DFT results

At the DFT-r2SCAN level, RbLiTeF6 (P312) shows a mean electron mass of 1.26 electron masses.
At the AK13 level, monoclinic C<sub>18</sub>H<sub>8</sub>N<sub>4</sub>O<sub>2</sub> (C2/m, no. 12) (uniaxial [100] strain of +2%) (remark: doubtful) shows a mean electron mass of 3.71 electron masses.
According to r2SCAN+D3(BJ), monoclinic BiLaKCsSe<sub>4</sub> (P2/m, no. 10) (remark: doubtful) has a mean electron mass of 0.33 electron masses.
At the DFT-r2SCAN level, monoclinic GaZnAgS<sub>3</sub> (Cm, no. 8) shows a mean electron mass of 0.19 electron masses.